Computed values

Formula; Space group; Case; Theory; Result
Ga₄Sr₃O₉; P1̄; Ga(2p) photoemission peak, reference: gallium, in space group 64; r2SCAN meta-GGA; "binding energy with respect to the top of the valence band 1115.10 eV; shift in binding energy -1.30 eV; core-level binding energy shift due to initial-state effects -3.60 eV; final-state contribution to the CLS 2.29 eV"
YCeAsO₂; I4mm; Y(3d) photoemission peak, reference: yttrium, in space group 194; r2SCAN meta-GGA; "binding energy with respect to the top of the valence band 156.72 eV; shift in binding energy 0.92 eV; core-level binding energy shift due to initial-state effects -0.29 eV; final-state contribution to the CLS 1.22 eV"
stannite-type HgCu₂SiTe₄; -; Hg(4f) photoemission peak, reference: mercury, in space group 166; r2SCAN meta-GGA; "binding energy with respect to the top of the valence band 100.29 eV; shift in binding energy 0.39 eV; core-level binding energy shift due to initial-state effects 0.04 eV; final-state contribution to the CLS 0.35 eV"
Ti₆Sr₂O₁₃; C2/m; Sr(3d5/2) photoemission peak; HSE06 hybrid DFT; binding energy with respect to the top of the valence band 133.22 eV
SnGe₃O₈; Immm; O(1s) photoemission peak, reference: IrO2, in space group 136; r2SCAN meta-GGA; "binding energy with respect to the top of the valence band 529.13 eV; shift in binding energy -0.87 eV; core-level binding energy shift due to initial-state effects -2.71 eV; final-state contribution to the CLS 1.84 eV"
ZnCd₃Te₄; P4̄3m; Te(3d) photoemission peak, reference: NiTe2, in space group 164; r2SCAN meta-GGA; "binding energy with respect to the top of the valence band 572.08 eV; shift in binding energy -0.54 eV; core-level binding energy shift due to initial-state effects -1.47 eV; final-state contribution to the CLS 0.93 eV"
In₂Ag₂TeS₃; C2; In(3d) photoemission peak, reference: indium, in space group 139; r2SCAN meta-GGA; "binding energy with respect to the top of the valence band 444.33 eV; shift in binding energy 0.43 eV; core-level binding energy shift due to initial-state effects -0.36 eV; final-state contribution to the CLS 0.79 eV"
Pb7SnTe8; Fm-3m; Pb 4f core level, reference: lead, in space group 225; r2SCAN meta-GGA; "binding energy with respect to the top of the valence band 137.47 eV; shift in binding energy 0.57 eV; core-level binding energy shift due to initial-state effects 0.04 eV; final-state contribution to the CLS 0.52 eV"
Ga₃BN₄; Cm; Ga(2p3/2) photoemission peak; HSE06 hybrid DFT; binding energy with respect to the top of the valence band 1112.62 eV
CdMgTe₂; R3m; Mg(2p3/2) photoemission peak; HSE06 hybrid DFT; binding energy with respect to the top of the valence band 49.64 eV
Pd(NO₃)₂ (palladium dinitrate); P2₁/c; O(1s) photoemission peak; HSE06 hybrid DFT; binding energy with respect to the top of the valence band 530.15 eV
2H-tungsten(IV) sulfide; P6₃/mmc; W(4f) photoemission peak, reference: tungsten, in space group 229; r2SCAN meta-GGA; "binding energy with respect to the top of the valence band 32.27 eV; shift in binding energy 0.87 eV; core-level binding energy shift due to initial-state effects 0.61 eV; final-state contribution to the CLS 0.27 eV"